Computed values

When Mn2TiO6 (space group P42/mnm) is calculated with r²SCAN+U, the net magnetic moment μ is 0.00 μ_B/atom.
We ran r²SCAN on tetragonal Sr5Co2N4 (space group P4/ncc, no. 130) and found that its magnitude of CQ(N) is 1.02 MHz and its position of the highest-frequency peak in the nitrogen NQR spectrum is 0.906 MHz.
When Ni5Sn (space group Cmmm) is calculated with HSE, the net magnetic moment μ is 0.63 μ_B/atom.
When trigonal HgMnSe2 (space group P3m1, no. 156) is calculated with r²SCAN+rVV10, the net magnetic moment μ is 0.00 μ_B/atom.
When conduction electrons in monoclinic HgGeSe (space group C2/m, no. 12) is calculated with r²SCAN with spin–orbit coupling (remark: The undoped crystal's own electrons and holes change the coefficient by 10 μV/K or more up to 10²¹ per cm³ at 300 K, up to 10²¹ at 600 K and up to 10²¹ at 900 K, and the second set's often at heavier doping and lower temperature too. Those values hang on the overlap, and on giving electrons and holes the same relaxation time. r2SCAN can close a real gap. HSE06 gives these bands no gap), the Seebeck coefficient α for a doping density of 1e+18/cm³ at 300 K is -19 μV/K, the Seebeck coefficient α for a doping density of 1e+19/cm³ at 300 K is -19 μV/K, the Seebeck coefficient α for a doping density of 1e+20/cm³ at 300 K is -20 μV/K and the Seebeck coefficient α for a doping density of 1e+21/cm³ at 300 K is -20 μV/K.
We ran r²SCAN on the (21-34) surface of rhombohedral Mg3WO6 (space group R-3, no. 148) (terminated by MgO over MgO2 and MgW2O5) and found that its change in distance of the outermost O atoms from the slab midplane on relaxation is 0.01 Å and its change in distance of the outermost Mg atoms from the slab midplane on relaxation is -0.14 Å.
When CaEuFeNbO6 (space group F-43m) is calculated with r²SCAN+U, the imaginary part of the interband dielectric function at 0.5 eV is 11, the imaginary part of the interband dielectric function at 0.75 eV is 6.0, the imaginary part of the interband dielectric function at 1 eV is 2.6, the imaginary part of the interband dielectric function at 1.25 eV is 0.90, the imaginary part of the interband dielectric function at 1.5 eV is 0.09 and the imaginary part of the interband dielectric function at 2 eV is 0.95.
When CaRhIn4 (space group Pmma) is calculated with r²SCAN, the imaginary part of the interband dielectric function at 0.5 eV is 36, the imaginary part of the interband dielectric function at 0.75 eV is 22, the imaginary part of the interband dielectric function at 1 eV is 21, the imaginary part of the interband dielectric function at 1.25 eV is 25, the imaginary part of the interband dielectric function at 1.5 eV is 43 and the imaginary part of the interband dielectric function at 2 eV is 34.